Calculated properties

formula, space group, case, functional, remark, result
Cr1 Ga3 Ti4, "I4/mmm, no. 139", -, r²SCAN, -, Drude plasma frequency 2.55 eV; root mean square (RMS) electron velocity on the Fermi surface 2.47 ×10⁵ m/s; bulk resistivity × electron mean free path 19.6 ×10⁻¹⁶ Ω m²; minimum plasma frequency 2.35 eV; ħω_p (max) 2.65 eV; ρ × λ (best axis) 18.2 ×10⁻¹⁶ Ω m²
Ta3VRh4, I4/mmm, -, r²SCAN, -, lowest q = 0 optical phonon frequency ν_opt (minus sign if imaginary) 74.87 1/cm
Ir2 Ni1 Rh1, "C2/m, no. 12", -, r²SCAN, -, cell volume per atom 13 Å^3/atom
Au2 Nb1, "P6/mmm, no. 191", -, r²SCAN, -, hyperbolic spectral bandwidth Δ(ħω) 0.20 eV; interband ε2 averaged over 800–2500 nm 25
Ce3 N8 Pu1 Sr4, "R-3m, no. 166", -, r²SCAN, -, electron effective mass in the ab plane 13 m_e; effective mass of electrons along the crystallographic c axis 13 m_e
Li2Ag4In3, C2/m, (100) surface, r²SCAN, perhaps lowered by a distortion, surface formation energy 0.6 J m-2
CaCu5-type ThCo5, -, -, r²SCAN, -, "n(Th 6d) per atom summed over filled states 3.2; thorium 6d band centre (filled states only, Fermi level at zero) -3.14 eV; n(Th 5f) per atom summed over filled states 0.7; thorium 5f band centre (filled states only, Fermi level at zero) -2.03 eV; n(Co 3d) per atom summed over filled states 7.8; cobalt 3d band centre (filled states only, Fermi level at zero) -2.61 eV"
Ba1 Co1 O1 S1, "Cmcm, no. 63", "inner-shell 2p electrons of Co atoms, reference: CoTe2, in space group 164", r²SCAN, -, initial-state contribution to the core-level shift 0.33 eV